First-principles data

Q: What does r2SCAN give for Hf3Ti3Al2 in Pmmm?
A: The elastic shear modulus is 63.4 GPa, the Young's modulus is 158 GPa, the ν is 0.25, the mass per unit volume is 8.25 g/cm³, the bulk modulus −V(∂P/∂V) is 104 GPa and the universal anisotropy factor A_U is 0.91.

Task: estimate the r2SCAN result for Ca3Pt4Ge4 in Immm.
Answer: elastic shear modulus 23 GPa and Young's modulus 63 GPa

Task: estimate the r2SCAN result for Ti2Cr3Si in P63/mmc.
Answer: elastic shear modulus 74.9 GPa, Young's modulus 200 GPa, ν 0.33, mass per unit volume 5.86 g/cm³, bulk modulus −V(∂P/∂V) 199 GPa and universal anisotropy factor A_U 0.32

Q: What does r2SCAN give for ScTi2Ga4 in I4/mmm (no spin)?
A: The elastic shear modulus is 70.4 GPa and the Young's modulus is 174 GPa.

Q: What does r2SCAN give for Ba2PdPt2 in Immm?
A: The elastic shear modulus is 24.6 GPa, the Young's modulus is 66.4 GPa, the ν is 0.35, the mass per unit volume is 10.2 g/cm³, the bulk modulus −V(∂P/∂V) is 72.2 GPa and the universal anisotropy factor A_U is 1.1.

Q: What does PBEsol give for V4SiSb2 in I4/mcm?
A: The elastic shear modulus is 86 GPa and the Young's modulus is 213 GPa.

Q: What does r²SCAN+rVV10 give for HfZr2Se6 in P-3m1?
A: The elastic shear modulus is 24.3 GPa, the Young's modulus is 59.1 GPa, the ν is 0.22, the mass per unit volume is 6.04 g/cm³, the bulk modulus −V(∂P/∂V) is 28.8 GPa and the universal anisotropy factor A_U is 3.4.

Task: estimate the r2SCAN result for Co5Ir in C2/m.
Answer: elastic shear modulus 92.5 GPa, Young's modulus 243 GPa, ν 0.31, mass per unit volume 11.5 g/cm³, bulk modulus −V(∂P/∂V) 218 GPa and universal anisotropy factor A_U 3.0